First-principles data

formula & symmetry & method & remark & result \\
\hline
tau-boride U2Co21B6 & - & r2SCAN meta-GGA & - & conventional cell volume (116 atoms) 1176 Å³; volume per atom 10.14 Å³ \\
NbP2 & C2/m & DFT (PBEsol) & - & conventional cell volume (Z = 4) 187.4 Å³ \\
orthorhombic VWN3 & Pmc21, No. 26 & r2SCAN+rVV10 & - & conventional cell volume (40 atoms) 384.4 Å³ \\
rhombohedral VSiO3 & R-3, No. 148 & r2SCAN+U & - & conventional cell volume (hexagonal axes, Z = 6) 274.5 Å³ \\
wurtzite zinc(II) selenide & P63mc, No. 186 & MACE-MPA-0 (machine-learned potential) & - & conventional cell volume 95.23 Å³; number of atoms in the cell 4 \\
Sr2TiRuO6 & Fm-3m & HSE06 hybrid DFT & - & conventional cell volume (Z = 4) 474.5 Å³; volume per atom 11.86 Å³ \\
WMoSi4 & Cmmm & r2SCAN meta-GGA & - & conventional cell volume 160.7 Å³; number of formula units Z 2; volume per atom 13.39 Å³ \\
trigonal In2PAs & P-3m1, No. 164 & GFN1-xTB (tight binding) & doubtful: it relaxed to a cell whose proportions differ from the given one's by over 8% & conventional cell volume 316.5 Å³; number of formula units Z 4; volume per atom 19.78 Å³ \\
cubic La4Ge3 & I-43d, No. 220 & r2SCAN meta-GGA & - & conventional cell volume (Z = 4) 828.8 Å³ \\
cubic LiNiGa2 & Fm-3m, No. 225 & DFT (PBEsol) & - & conventional cell volume (16 atoms) 197.8 Å³ \\
hexagonal HfNiBe4 & P-6m2, No. 187 & r2SCAN meta-GGA & - & conventional cell volume (Z = 1) 63.96 Å³ \\
trigonal La2Ni3 & P-3m1, No. 164 & SevenNet-l3i5 (machine-learned potential) & - & conventional cell volume 113.6 Å³; number of atoms in the cell 5 \\
InGa3Sb4 & Pmm2 & r2SCAN meta-GGA & - & conventional cell volume 242.7 Å³; number of formula units Z 1 \\
arsenopyrite-type rhodium diantimonide & - & DFT (PBE) & - & conventional cell volume 271.0 Å³; number of atoms in the cell 12; volume per atom 22.58 Å³ \\
orthorhombic silicon monoselenide & Cmc21, No. 36 & rev-vdW-DF2 & - & conventional cell volume (8 atoms) 194.3 Å³ \\
MnVC2 & P-6m2 & MACE-MPA-0 (machine-learned potential) & - & conventional cell volume 34.67 Å³; number of formula units Z 1 \\
RaAl2H6 & R3m & r2SCAN meta-GGA & - & conventional cell volume (hexagonal axes) 493.6 Å³; number of atoms in the cell 27 \\
BaFeO3 & R3m & r2SCAN+U & - & conventional cell volume (hexagonal axes, 60 atoms) 790.8 Å³ \\
monoclinic ordered SrSi0.5Ge0.5O3 & P21, No. 4 & rigid-ion Morse (force field) & - & conventional cell volume 310.7 Å³; number of atoms in the cell 20 \\
orthorhombic CsK3Cl4 & Cmmm, No. 65 & r2SCAN meta-GGA & - & conventional cell volume 546.9 Å³; number of formula units Z 2 \\
rhombohedral TiTaC2 & R-3m, No. 166 & DFT (PBEsol) & - & conventional cell volume (hexagonal axes) 125.7 Å³; number of formula units Z 3; volume per atom 10.48 Å³ \\
hexagonal MoSn2 & P6222, No. 180 & PET-OMAD-S (machine-learned potential) & - & conventional cell volume (18 atoms) 365.8 Å³; volume per atom 20.32 Å³ \\
rhombohedral ordered CoGe0.25Si0.75 & R3, No. 146 & DFT (PBE) & - & conventional cell volume (hexagonal axes, 24 atoms) 270.3 Å³ \\
triclinic VReO6 & P1, No. 1 & r2SCAN+rVV10 & - & conventional cell volume 101.2 Å³; number of formula units Z 1 \\
cubic Ba2PbSnO6 & Fm-3m, No. 225 & RPBE & - & conventional cell volume 657.7 Å³; number of atoms in the cell 40 \\
Pb4Bi2O & I4/mmm & r2SCAN+rVV10 & - & conventional cell volume 404.2 Å³; number of atoms in the cell 14; volume per atom 28.87 Å³ \\
tetragonal ThRu2Ge2 & I4/mmm, No. 139 & DFT (PBEsol) & - & conventional cell volume 178.5 Å³; number of formula units Z 2 \\
HfNiIrIn & F-43m & r2SCAN meta-GGA & - & conventional cell volume 260.2 Å³; number of formula units Z 4 \\
tetragonal BVO & P-4m2, No. 115 & PET-OMAD-S (machine-learned potential) & - & conventional cell volume (6 atoms) 68.40 Å³; volume per atom 11.40 Å³ \\
hexagonal Nb2Fe3Co & P63/mmc, No. 194 & GAM & doubtful & conventional cell volume 166.5 Å³; number of formula units Z 2 \\
rhombohedral In2Ga3As3Bi2 & R3m, No. 160 & DFT-LDA & - & conventional cell volume (hexagonal axes, 30 atoms) 825.9 Å³ \\
triclinic TaW & P-1, No. 2 & r2SCAN meta-GGA & - & conventional cell volume (16 atoms) 269.1 Å³ \\